Task: estimate the PBEsol, harmonic result for Ba3SiO in R-3c (element: Ba).
Answer: top-to-bottom frequency ratio of the lowest-lying gap in the PBEsol phonon spectrum (1 when there is no gap) 1, harmonic ZPVE at the GGA-PBEsol level 23.2 meV/atom, vibrational contribution to the entropy at T = 298 K from DFT-PBEsol 220.0 J/(mol K), normalized first moment of the Ba partial phonon DOS (PBEsol) 75 cm-1 and mean force constant of Ba (PBEsol) 58 N/m

Task: estimate the PBEsol, harmonic result for YBi in P63/mmc (element: Y).
Answer: top-to-bottom frequency ratio of the lowest-lying gap in the PBEsol phonon spectrum (1 when there is no gap) 1.09, harmonic ZPVE at the GGA-PBEsol level 19.3 meV/atom, vibrational contribution to the entropy at T = 298 K from DFT-PBEsol 89.0 J/(mol K), normalized first moment of the Y partial phonon DOS (PBEsol) 126 cm-1, mean force constant of Y (PBEsol) 89 N/m and Y RMS thermal displacement per Cartesian direction at 0 K from PBEsol 0.0413 Å

Q: What does PBEsol, harmonic give for LiNdSe2 in R-3m (element: Li)?
A: The top-to-bottom frequency ratio of the lowest-lying gap in the PBEsol phonon spectrum (1 when there is no gap) is 1, the harmonic ZPVE at the GGA-PBEsol level is 25.3 meV/atom, the vibrational contribution to the entropy at T = 298 K from DFT-PBEsol is 152.8 J/(mol K), the normalized first moment of the Li partial phonon DOS (PBEsol) is 184 cm-1, the mean force constant of Li (PBEsol) is 14 N/m and the Li RMS thermal displacement per Cartesian direction at 0 K from PBEsol is 0.118 Å.

Q: What does PBEsol, harmonic give for Li2ZnF4 in C2/m?
A: The top-to-bottom frequency ratio of the lowest-lying gap in the PBEsol phonon spectrum (1 when there is no gap) is 1, the harmonic ZPVE at the GGA-PBEsol level is 54.4 meV/atom and the vibrational contribution to the entropy at T = 298 K from DFT-PBEsol is 158.2 J/(mol K).

Task: estimate the PBEsol, harmonic result for Li₁₀Ca₂O₇ in P3̄m1.
Answer: top-to-bottom frequency ratio of the lowest-lying gap in the PBEsol phonon spectrum (1 when there is no gap) 1, harmonic ZPVE at the GGA-PBEsol level 73.4 meV/atom, vibrational contribution to the entropy at T = 298 K from DFT-PBEsol 272 J/(mol K) and PBEsol harmonic phonon heat capacity CV at 298 K 350 J/(mol K)

Q: What does PBEsol, harmonic give for YB₂C₂ in P4/mbm?
A: The top-to-bottom frequency ratio of the lowest-lying gap in the PBEsol phonon spectrum (1 when there is no gap) is 1.12, the harmonic ZPVE at the GGA-PBEsol level is 110.2 meV/atom and the vibrational contribution to the entropy at T = 298 K from DFT-PBEsol is 60.5 J/(mol K).

Q: What does PBEsol, harmonic give for LuNiSi3 in Cmmm (element: Ni)?
A: The top-to-bottom frequency ratio of the lowest-lying gap in the PBEsol phonon spectrum (1 when there is no gap) is 1.03, the harmonic ZPVE at the GGA-PBEsol level is 46.5 meV/atom, the vibrational contribution to the entropy at T = 298 K from DFT-PBEsol is 128.5 J/(mol K), the normalized first moment of the Ni partial phonon DOS (PBEsol) is 234 cm-1, the mean force constant of Ni (PBEsol) is 225 N/m and the Ni RMS thermal displacement per Cartesian direction at 0 K from PBEsol is 0.0385 Å.

Task: estimate the PBEsol, harmonic result for B3 beryllium selenide (BeSe).
Answer: top-to-bottom frequency ratio of the lowest-lying gap in the PBEsol phonon spectrum (1 when there is no gap) 2.12, harmonic ZPVE at the GGA-PBEsol level 61.1 meV/atom and vibrational contribution to the entropy at T = 298 K from DFT-PBEsol 43.4 J/(mol K)

Q: What does PBEsol, harmonic give for barium hydride chloride (BaHCl) in P4/nmm?
A: The top-to-bottom frequency ratio of the lowest-lying gap in the PBEsol phonon spectrum (1 when there is no gap) is 3.91, the harmonic ZPVE at the GGA-PBEsol level is 63.2 meV/atom and the vibrational contribution to the entropy at T = 298 K from DFT-PBEsol is 87.9 J/(mol K).

Task: estimate the PBEsol, harmonic result for CaCdN in P4/nmm.
Answer: top-to-bottom frequency ratio of the lowest-lying gap in the PBEsol phonon spectrum (1 when there is no gap) 1.04, harmonic ZPVE at the GGA-PBEsol level 42.7 meV/atom and vibrational contribution to the entropy at T = 298 K from DFT-PBEsol 89.1 J/(mol K)

Task: estimate the PBEsol, harmonic result for GeO2 in P-31m.
Answer: top-to-bottom frequency ratio of the lowest-lying gap in the PBEsol phonon spectrum (1 when there is no gap) 1, harmonic ZPVE at the GGA-PBEsol level 79.6 meV/atom, vibrational contribution to the entropy at T = 298 K from DFT-PBEsol 42.3 J/(mol K) and PBEsol harmonic phonon heat capacity CV at 298 K 52.2 J/(mol K)
Experiment gives GeO2 (phase not stated) a standard entropy of 13.21 cal/(mol K) (298 K). Experiment gives GeO2 (trigonal, C8 type, P3121) a heat capacity of 52.09 J/(mol K) (298 K).

Task: estimate the PBEsol, harmonic result for half-Heusler TaCoSn in F-43m (element: Sn).
Answer: top-to-bottom frequency ratio of the lowest-lying gap in the PBEsol phonon spectrum (1 when there is no gap) 1.15, harmonic ZPVE at the GGA-PBEsol level 34.4 meV/atom, vibrational contribution to the entropy at T = 298 K from DFT-PBEsol 92.1 J/(mol K), PBEsol harmonic phonon heat capacity CV at 298 K 69.6 J/(mol K), normalized first moment of the Sn partial phonon DOS (PBEsol) 168 cm-1 and Sn RMS thermal displacement per Cartesian direction at 298 K from PBEsol 0.060 Å

Task: estimate the PBEsol, harmonic result for ThV₂O₇ in P6₃/mmc.
Answer: top-to-bottom frequency ratio of the lowest-lying gap in the PBEsol phonon spectrum (1 when there is no gap) 1.06, harmonic ZPVE at the GGA-PBEsol level 67.0 meV/atom, vibrational contribution to the entropy at T = 298 K from DFT-PBEsol 248 J/(mol K) and PBEsol harmonic phonon heat capacity CV at 298 K 189 J/(mol K)

Task: estimate the PBEsol, harmonic result for ThIrSn in P6̄2m (element: Sn).
Answer: top-to-bottom frequency ratio of the lowest-lying gap in the PBEsol phonon spectrum (1 when there is no gap) 1, harmonic ZPVE at the GGA-PBEsol level 20.8 meV/atom, vibrational contribution to the entropy at T = 298 K from DFT-PBEsol 127.2 J/(mol K), normalized first moment of the Sn partial phonon DOS (PBEsol) 143 cm-1, mean force constant of Sn (PBEsol) 153 N/m and Sn RMS thermal displacement per Cartesian direction at 0 K from PBEsol 0.0334 Å

Task: estimate the PBEsol, harmonic result for Sr3Pd2As2 in Immm.
Answer: top-to-bottom frequency ratio of the lowest-lying gap in the PBEsol phonon spectrum (1 when there is no gap) 1.14, harmonic ZPVE at the GGA-PBEsol level 19.9 meV/atom and vibrational contribution to the entropy at T = 298 K from DFT-PBEsol 316.4 J/(mol K)

Q: What does PBEsol, harmonic give for HfPdAu₂ in Pmn2₁ (element: Au)?
A: The top-to-bottom frequency ratio of the lowest-lying gap in the PBEsol phonon spectrum (1 when there is no gap) is 1, the harmonic ZPVE at the GGA-PBEsol level is 21.4 meV/atom, the vibrational contribution to the entropy at T = 298 K from DFT-PBEsol is 165.2 J/(mol K), the normalized first moment of the Au partial phonon DOS (PBEsol) is 105 cm-1, the mean force constant of Au (PBEsol) is 142 N/m and the Au RMS thermal displacement per Cartesian direction at 0 K from PBEsol is 0.0303 Å.